Simulation summary

Calculations on kyawthuite (BiSbO4) [C2/c] with r²SCAN yield a fixed-lattice dE_CBM/dT at 300 K of -0.29 meV/K, a zero-point shift ΔE_CBM excluding lattice expansion of -186 meV and an electron–phonon renormalisation of the conduction band minimum at 300 K with fixed lattice parameters of -234 meV.
Calculations on cinnabar (mercury(II) sulfide) [P3₂21, no. 154] with r²SCAN yield a fixed-lattice dE_VBM/dT at 300 K of 0.22 meV/K, a zero-point renormalization of the valence band maximum at fixed lattice parameters of 48 meV and a VB edge energy shift ΔEv at 300 K excluding lattice expansion of 98 meV.
With r²SCAN, we obtain for MgF2 [Pbcn] a fixed-lattice dE_VBM/dT at 300 K of 0.94 meV/K, a zero-point renormalization of the valence band maximum at fixed lattice parameters of 685 meV and a VB edge energy shift ΔEv at 300 K excluding lattice expansion of 824 meV.
Calculations on Mg₂CdSeS₂ [Cmc2₁, no. 36] with r²SCAN yield a fixed-lattice dE_VBM/dT at 300 K of 0.52 meV/K, a zero-point renormalization of the valence band maximum at fixed lattice parameters of 95 meV and a VB edge energy shift ΔEv at 300 K excluding lattice expansion of 200 meV.
Calculations on thortveitite-type indium pyrosilicate with r²SCAN yield a fixed-lattice dE_CBM/dT at 300 K of -0.29 meV/K, a zero-point shift ΔE_CBM excluding lattice expansion of -169 meV and an electron–phonon renormalisation of the conduction band minimum at 300 K with fixed lattice parameters of -219 meV.
With r²SCAN, we obtain for ordered GaSb₀.₅As₀.₅ [I4̄2d, no. 122] a fixed-lattice dE_VBM/dT at 300 K of 0.12 meV/K, a zero-point renormalization of the valence band maximum at fixed lattice parameters of 15 meV and a VB edge energy shift ΔEv at 300 K excluding lattice expansion of 41 meV.
Calculations on zinc gallium oxide spinel with r²SCAN yield a fixed-lattice dE_VBM/dT at 300 K of 0.25 meV/K, a zero-point renormalization of the valence band maximum at fixed lattice parameters of 254 meV and a VB edge energy shift ΔEv at 300 K excluding lattice expansion of 288 meV.
Calculations on sulvanite-type Cu₃NbTe₄ with r²SCAN yield a fixed-lattice dE_VBM/dT at 300 K of 0.08 meV/K, a zero-point renormalization of the valence band maximum at fixed lattice parameters of 8 meV and a VB edge energy shift ΔEv at 300 K excluding lattice expansion of 27 meV.